Calculated properties

La2MnGe3 [Pmm2]
functional: r2SCAN
site-projected magnetic moment of Mn: 3.68 μ_B

ScHfSb [P4/nmm]
functional: r2SCAN
density of states at the Fermi level with spin-orbit coupling: 0.82 per eV per atom

YRuZn2 [P21/m]
functional: r2SCAN
main component V_zz of the EFG tensor at Y: 2.37 ×10²¹ V/m²
Y-site field-gradient asymmetry parameter: 0.35
main component V_zz of the EFG tensor at Ru: 11.3 ×10²¹ V/m²
Ru-site field-gradient asymmetry parameter: 0.36
magnitude of the Ru quadrupole coupling constant: 126 MHz
frequency of the uppermost Ru NQR line: 36.9 MHz

W(110) on TaN(110) (rock salt structure)
functional: r2SCAN+rVV10
film–substrate separation: 2.02 Å

orthorhombic LaAsTe(001)/cubic La2Zr2O7(110) interface
functional: r2SCAN+rVV10
work of separation: 0.72 J/m^2
closest atomic contact across the interface: 2.25 Å
dipole potential step across the interface: 0.72 eV

Ca2CuRuO6 [P21/c]
functional: r2SCAN
electron density-of-states effective mass: 2.4 m₀
effective density of states in the conduction band at room temperature: 9.5e+19 per cm³
ΔE to next CB (same spin): 0.00 eV
ΔE from CBM to opposite-spin CBM: 0.64 eV
hole effective mass m_h*: 2.2 m₀
effective hole mass for density of states calculations: 1.6 m₀

GdTbAg2S4 [Cmm2]
functional: r2SCAN
net moment μ_net not counting the terbium 4f electrons: 0.00 μB per formula unit

SO2 [P2_12_12_1], at p = 8 GPa
functional: PET-OMat-S+D3(BJ) (machine-learned potential)
lowest zone-center optical phonon frequency (negative if imaginary): 92.62 cm^-1

hexagonal Ti(10-10)/tetragonal Si3Ge(210) [diamond structure (310)] interface
functional: r2SCAN+rVV10
closest atomic contact across the interface: 2.42 Å
dipole potential step across the interface: -0.62 eV

Sr2YUS6 [P2_1/c]
functional: r2SCAN+rVV10
main component V_zz of the EFG tensor at Sr: -3.61 ×10²¹ V/m²
Sr-site field-gradient asymmetry parameter: 0.50
magnitude of the Sr quadrupole coupling constant: 26.6 MHz
frequency of the uppermost Sr NQR line: 4.34 MHz
main component V_zz of the EFG tensor at Y: 1.56 ×10²¹ V/m²
Y-site field-gradient asymmetry parameter: 0.77

MgSnSSe [C2/m]
functional: HISS
ω_max(Γ) of the simulation cell: 360.4 cm^-1

SnF4 [I4/mmm]
functional: revPBE
remark: it relaxed far from the starting structure
theoretical energy gap: 3.71 eV

InVO2(SeO3)2 [Pm]
functional: r2SCAN
remark: has imaginary modes; without LO-TO splitting
ω_max(Γ): 1030 cm^-1

Fe3Al2 [Fdd2], (100) facet, thickness t = 8.6 Å
functional: PBEsol+DMFT
remark: doubtful: the cells may differ in a second way, such as a distortion that only some of them made, so their differences needn't come from the stated change
largest paramagnetic-state d-shell local moment at long times: 1.614 μ_B
largest instantaneous d-shell magnetic moment: 2.270 μ_B
mass enhancement factor: 3.191

ZrAs2Te [Pm]
functional: r2SCAN+rVV10
Zr 4d electron count per atom (filled states): 3.0
zirconium 4d band centre (filled states only, valence band top at zero): -2.29 eV
As 4s electron count per atom (filled states): 1.7
arsenic 4s band centre (filled states only, valence band top at zero): -10.28 eV
As 4p electron count per atom (filled states): 3.3
arsenic 4p band centre (filled states only, valence band top at zero): -2.99 eV

Ti2IBrCl2 [Pmn2_1]
functional: r2SCAN+U+rVV10
formation energy relative to the convex hull: 22 meV/atom
mass per unit volume: 3.69 g/cm^3
E_form (SOC): -1.534 eV atom⁻¹

Sr3Ga2P4 [C2/c], 600 K
functional: r2SCAN
κ_lat: 1.2 W/(m K)
κ_L (isotopically pure): 1.2 W/(m K)
polycrystalline lattice thermal conductivity (100 nm grain size): 0.96 W/(m K)
thermal diffusivity α (lattice only): 0.73 mm²/s
constant-volume heat capacity: 1.63 MJ/(m³ K)
specific-heat-weighted anharmonic phonon linewidth in percent of frequency: 3.9

Ca4Pd3Au [Pmm2]
functional: r2SCAN
remark: metallic, and in good metals electrons carry most of the heat
K/μ: 2.32
P-wave velocity V_P: 3.78 km/s
transverse sound velocity: 1.98 km/s
average sound velocity: 2.21 km/s
Debye temperature θ_D: 229 K
minimum lattice thermal conductivity: 0.52 W/(m K)

antiperovskite Ho3InN
functional: r2SCAN
ρ_ph(300 K) along the best-conducting direction (r2SCAN, SOC-corrected where applicable): 24.15 μΩ cm

Ba4SrPd2 [Ima2]
functional: r2SCAN
ħω_p: 1.44 eV
Fermi velocity v_F (rms): 2.34 ×10⁵ m/s
resistivity–mean free path product (ρλ): 60.3 ×10⁻¹⁶ Ω m²
smallest principal plasma frequency: 0.97 eV
maximum plasma energy ħω_p: 1.88 eV
resistivity–mean free path product along the best axis: 35.6 ×10⁻¹⁶ Ω m²

Na4Ge2Se5 [P-1]
functional: HSE06
theoretical energy gap: 2.71 eV

NaY(PO4)F [C2/m], 300 K
functional: r2SCAN
median heat-carrier MFP: 7.8 nm
median group velocity v_g of the heat carriers: 3.6 km/s
median lifetime of heat-carrying phonons: 1.9 ps

NdOs2B2 [Fddd]
functional: r2SCAN
ρλ figure of merit along the worst transport axis: 42.5 ×10⁻¹⁶ Ω m²

Pt3V2S8 [Pbam]
functional: r2SCAN
K/μ: 1.60
P-wave velocity V_P: 3.36 km/s
transverse sound velocity: 1.96 km/s
average sound velocity: 2.18 km/s
Debye temperature θ_D: 242 K
minimum lattice thermal conductivity: 0.56 W/(m K)